DFT results

Task: estimate the r2SCAN+rVV10 result for BaPt2Sb [R-3m].
Answer: energy above the ground-state hull 112 meV per atom, E_coh 5.09 eV/atom, density of states at the Fermi level 0.40 per eV per atom, unrenormalized Sommerfeld coefficient γ_0 3.72 mJ/(mol K²), mass per unit volume 10.67 g cm⁻³ and heat of formation with spin-orbit effects included -0.725 eV/atom

Q: What does PBEsol+DMFT give for Ni5GaAs [No. 123]?
A: The Sommerfeld coefficient is 3.528 mJ/(mol K²).

Q: What does r²SCAN give for MgIrCuZn [No. 216]?
A: The energy above the ground-state hull is 69 meV per atom, the E_coh is 3.77 eV/atom, the density of states at the Fermi level is 0.32 per eV per atom, the unrenormalized Sommerfeld coefficient γ_0 is 3.04 mJ/(mol K²), the mass per unit volume is 10.36 g cm⁻³ and the heat of formation with spin-orbit effects included is -0.203 eV/atom.

Q: What does PBEsol+DMFT give for HfZrTi2N4 [No. 25]?
A: The Sommerfeld coefficient is 5.944 mJ/(mol K²).